DFT results

Q: What does HSE06 + SOC give for the interface of Al<sub>0.4375</sub>In<sub>0.5625</sub>P with AlP<sub>0.25</sub>As<sub>0.75</sub> grown on GaAs(001)?
A: The CBO (AlP0.25As0.75 relative to Al0.4375In0.5625P) is -0.202 eV, the VBO (Al0.4375In0.5625P relative to AlP0.25As0.75) is -0.060 eV, the theoretical band gap of Al0.4375In0.5625P is 2.203 eV and the theoretical band gap of AlP0.25As0.75 is 1.941 eV.

Q: What does r2SCAN+rVV10 shifted to the HSE06 gap give for Cs<sub>3</sub>Ho<sub>3</sub>PuS<sub>8</sub> (space group #166) (remark: 4f levels left out)?
A: The theoretical absorption onset relative to the band gap is 0.20 eV, the E<sub>onset</sub> (direct absorption, α = 10/μm) is 3.98 eV, the α<sub>direct</sub> at λ = 589 nm is 0.19 per μm and the photovoltaic efficiency limit of a 0.5 μm film from direct optical transitions is 17.2 %.

Task: estimate the HSEsol result for NbSn2Se2S4 (space group C2/m) (-0.75% biaxial strain in the (001) plane).
Answer: D(E) averaged from about 0.2 eV below to about 0.2 eV above E<sub>F</sub> 0.163 states/eV per atom

Q: What does r2SCAN+U+rVV10 shifted to the HSE06 gap give for Rb<sub>2</sub>WCl<sub>6</sub> (space group #12)?
A: The α<sub>direct</sub> at λ = 589 nm is 0.00 per μm and the photovoltaic efficiency limit of a 0.5 μm film from direct optical transitions is 9.1 %.

Q: What does hybrid DFT (HSE06) give for Cs<sub>2</sub>CaTe<sub>2</sub> (space group #72)?
A: The theoretical E<sub>g</sub>^dir is 3.25 eV and the theoretical E<sub>g</sub> (with SOC) is 2.88 eV.

Q: What does DFT-PBEsol give for SiO<sub>2</sub> (space group #19) (-1% equibiaxial strain in (010))?
A: The electron effective mass m* is 0.54 m0.
In the lab, SiO2 (amorphous) shows an electron mass of 0.5 m_e (film, tunnelling effective mass, thermally grown thin oxide, Fowler-Nordheim tunnelling).

Q: What does DFT (r2SCAN) give for rock-salt YP (space group Fm-3m)?
A: The enthalpy of formation is -1.9 eV atom⁻¹.
Experiment gives YP (Fm-3m) a formation enthalpy of -73.7 kcal/mol, or -1.6 eV/atom (NaCl type).

Q: What does r2SCAN+rVV10 shifted to the HSE06 gap give for C<sub>11</sub>H<sub>8</sub>Br<sub>3</sub>HgN<sub>3</sub>O (space group #12)?
A: The n<sub>∞</sub> is 1.92, the optical permittivity ε<sub>opt</sub> is 3.67, the real refractive index (589 nm) is 2.00, the long-wavelength birefringence is 0.412, the birefringence at 589 nm is 0.487 and the Abbe number is 13.

Task: estimate the r2SCAN+rVV10 result for Ba2MgSe3 (space group Pnma).
Answer: energy separation between the two highest valence bands 0.00 eV

Q: What does rev-vdW-DF2 give for SbAlCl<sub>6</sub> (space group #12) (+1% equibiaxial strain in (010))?
A: The cell volume per atom is 29 Å3/atom.

Task: estimate the r2SCAN+rVV10 result for the (010) surface of MgNiSi (space group Pnma) (9.9 Å film).
Answer: theoretical E<sub>gap</sub> 0.0 eV

Q: What does DFT (r2SCAN) give for EuPd<sub>2</sub>In<sub>7</sub> (space group #139)?
A: The mean Bader effective charge Q<sub>B</sub> of Eu is 1.14 e, the mean Bader effective charge Q<sub>B</sub> of Pd is -0.91 e and the mean Bader effective charge Q<sub>B</sub> of In is 0.10 e.